{"formula": "Pb₂GeSn", "sg": "P3m1", "case": "(0001)-plane biaxial strain: -1.6%", "xc": "HSE03", "density of states within about 0.2 eV of the Fermi energy [states/eV per atom]": 0.130, "mean in-plane stress (negative in compression) [GPa]": -1.379}
{"formula": "Ca₂Pd₄SiGeSb₂", "sg": "Amm2", "case": "at the lattice parameters of Ca₂Pd₄SiGeAs₂", "xc": "BEEF-vdW", "density of states within about 0.2 eV of the Fermi energy [states/eV per atom]": 0.412}